{"compound": "Cd1 La1 Pd1", "space_group": "P-62m", "method": "DFT (r2SCAN)", "mean imaginary relative permittivity ε″ due to interband transitions in the 800–2500 nm range": 36.3, "⟨σ_abs⟩/V over the 700–1350 nm band for a small sphere in H₂O [μm² per μm³]": 6.3, "⟨σ_abs⟩/V over the 400–700 nm band for a small sphere in H₂O [μm² per μm³]": 22.4}